First-principles data

- rhombohedral Au2Ni3Ti (#160): r²SCAN unit cell volume (hexagonal axes) 246.4 Å³, number of formula units Z 3
- hexagonal IrLa2Si3 (#191): r²SCAN unit cell volume 260.9 Å³, number of formula units Z 2
- monoclinic ThPb3Na2Se6 (#12): r²SCAN+rVV10 unit cell volume (24 atoms) 670.8 Å³
- monoclinic Mn5MgSSe5 (#8): N12 (remark: not the ground state) unit cell volume 396.8 Å³, number of atoms in the cell 24
- olivine-type Mn2SiS4: r²SCAN unit cell volume (28 atoms) 551.3 Å³
- rhombohedral SnCaSe2 (#166): r²SCAN unit cell volume (hexagonal axes, 12 atoms) 326.2 Å³, volume per atom 27.18 Å³
- tetragonal ZrHf2Mg (#99): PET-MAD-S 1.6 (machine-learned potential) unit cell volume 90.05 Å³, number of formula units Z 1, volume per atom 22.51 Å³
- InGaAl2N4 (Pm): MACE-MPA-0 (machine-learned potential) unit cell volume 96.94 Å³, number of formula units Z 1, volume per atom 12.12 Å³
- trigonal SnC (#156): GGA-PBEsol unit cell volume 97.90 Å³, number of atoms in the cell 6
- MgHfSn2 (R-3m): PET-OMAD-S (machine-learned potential) unit cell volume (hexagonal axes, Z = 3) 263.2 Å³, volume per atom 21.94 Å³
- MAX-phase GaMo2C: PET-OMAD-S (machine-learned potential) unit cell volume (8 atoms) 104.1 Å³
- cubic SnAlPt (#216): PBEsol+SOC unit cell volume 232.6 Å³, number of atoms in the cell 12, volume per atom 19.38 Å³
- Y3InGa2N6 (P3m1): GGA-PBEsol unit cell volume 183.4 Å³, number of formula units Z 1
- trigonal CoGeO3 (#163): r²SCAN+U unit cell volume 200.2 Å³, number of formula units Z 4
- tetragonal Al2CuCo (#123): GGA-PBEsol unit cell volume 48.22 Å³, number of formula units Z 1, volume per atom 12.06 Å³
- hexagonal Sn3Pt2OsZr3 (#189): GGA-PBE unit cell volume (9 atoms) 179.8 Å³, volume per atom 19.98 Å³
- rhombohedral AlRu8Ta3 (#160): r²SCAN unit cell volume (hexagonal axes, Z = 3) 546.8 Å³
- hexagonal NiPtRu2 (#187): DFT-LDA unit cell volume 51.55 Å³, number of formula units Z 1, volume per atom 12.89 Å³
- tetragonal Sn2Ru (#140): GGA-PBEsol unit cell volume (Z = 4) 230.8 Å³, volume per atom 19.23 Å³
- monoclinic Ga4Ni2Ca3 (#12): PET-OMat-S (machine-learned potential) unit cell volume 372.6 Å³, number of formula units Z 2, volume per atom 20.70 Å³
- tetragonal Zn3Hg2Te5 (#115): r²SCAN+rVV10 unit cell volume 613.0 Å³, number of formula units Z 2, volume per atom 30.65 Å³
- cubic MnTe2 (#205): GGA-PBEsol unit cell volume (12 atoms) 278.4 Å³
- monoclinic MgSc5P6 (#12): r²SCAN unit cell volume (Z = 2) 454.1 Å³, volume per atom 18.92 Å³
- hexagonal AlSb (#194): GGA-PBEsol unit cell volume (Z = 2) 92.41 Å³, volume per atom 23.10 Å³